First-principles data

RbOH [Cmc21] by r2SCAN → G-modulus 13.0 GPa, elastic modulus 33.4 GPa, Poisson coefficient 0.29, ρ 3.61 g/cc, incompressibility K 25.9 GPa, Ranganathan–Ostoja-Starzewski anisotropy index 1.1; vs experimental value: RbOH (P21/m): density 3.203 g/cm³ (284 K)